* ZrFe$_4$Si$_2$ (#58): r2SCAN elastic stiffness C11 202 GPa, elastic stiffness C12 131 GPa, elastic stiffness C13 118 GPa, elastic stiffness C22 233 GPa, elastic stiffness C23 61.2 GPa, elastic stiffness C33 283 GPa
* Y$_8$NiAu$_2$ (#12): r2SCAN elastic stiffness C44 30.8 GPa, elastic stiffness C55 11.8 GPa, elastic stiffness C66 34.4 GPa, elastic stiffness C15 -3.2 GPa, elastic stiffness C25 2.2 GPa, elastic stiffness C35 -9.7 GPa
* Y$_2$AgP$_2$O (#12): r2SCAN elastic stiffness C44 48.9 GPa, elastic stiffness C55 40.1 GPa, elastic stiffness C66 27.3 GPa, elastic stiffness C15 3.4 GPa, elastic stiffness C25 2.6 GPa, elastic stiffness C35 -3.0 GPa
* CaNb2O6 (C2/m): r2SCAN elastic stiffness C44 52.5 GPa, elastic stiffness C55 68.1 GPa, elastic stiffness C66 46.4 GPa, elastic stiffness C15 23.2 GPa, elastic stiffness C25 5.2 GPa, elastic stiffness C35 -5.4 GPa
* YMgRhSi$_2$ (#12): r2SCAN elastic stiffness C44 44.3 GPa, elastic stiffness C55 52.6 GPa, elastic stiffness C66 77.1 GPa, elastic stiffness C15 -3.0 GPa, elastic stiffness C25 -4.8 GPa, elastic stiffness C35 -12.5 GPa
* Ga$_4$SnS$_7$ (#7): r2SCAN elastic stiffness C46 0.2 GPa
* Ca6AgGa (I4/mmm): r2SCAN elastic stiffness C11 44.2 GPa, elastic stiffness C12 15.7 GPa, elastic stiffness C13 17.6 GPa, elastic stiffness C33 35.6 GPa, elastic stiffness C44 18.8 GPa, elastic stiffness C66 18.6 GPa
* Nb$_4$As$_3$ (#63): r2SCAN elastic stiffness C44 88.0 GPa, elastic stiffness C55 103 GPa, elastic stiffness C66 114 GPa
* KYbS2 (R-3m): r2SCAN elastic stiffness C11 91.1 GPa, elastic stiffness C12 23.6 GPa, elastic stiffness C13 26.1 GPa, elastic stiffness C33 74.6 GPa, elastic stiffness C44 27.5 GPa, elastic stiffness C14 9.9 GPa
* Y3Ru2Ge3 (Cmcm): r2SCAN elastic stiffness C44 58.3 GPa, elastic stiffness C55 61.8 GPa, elastic stiffness C66 73.4 GPa
* BaCa(BO$_3$)F (#8): r2SCAN elastic stiffness C11 124 GPa, elastic stiffness C12 55.0 GPa, elastic stiffness C13 49.3 GPa, elastic stiffness C22 154 GPa, elastic stiffness C23 45.6 GPa, elastic stiffness C33 128 GPa
* Rh$_2$GeSb (#26): r2SCAN elastic stiffness C11 236 GPa, elastic stiffness C12 112 GPa, elastic stiffness C13 118 GPa, elastic stiffness C22 209 GPa, elastic stiffness C23 107 GPa, elastic stiffness C33 275 GPa
* YMg$_5$Rh$_2$ (#71): r2SCAN elastic stiffness C11 90.4 GPa, elastic stiffness C12 46.4 GPa, elastic stiffness C13 60.3 GPa, elastic stiffness C22 119 GPa, elastic stiffness C23 33.2 GPa, elastic stiffness C33 108 GPa
* natrolite (Na$_2$Al$_2$Si$_3$O$_{10}$·2H$_2$O): r2SCAN elastic stiffness C11 78.1 GPa, elastic stiffness C12 28.4 GPa, elastic stiffness C13 37.4 GPa, elastic stiffness C22 79.8 GPa, elastic stiffness C23 36.8 GPa, elastic stiffness C33 142 GPa
* C$_8$H$_{10}$Br$_3$Cu$_2$NO$_2$ (#2): r2SCAN+rVV10 elastic stiffness C44 9.4 GPa, elastic stiffness C55 8.7 GPa, elastic stiffness C66 6.8 GPa, elastic stiffness C14 4.8 GPa, elastic stiffness C15 -4.0 GPa, elastic stiffness C16 -4.5 GPa
* HfZrAg6 (Pmm2): r2SCAN elastic stiffness C44 39.7 GPa, elastic stiffness C55 29.8 GPa, elastic stiffness C66 29.0 GPa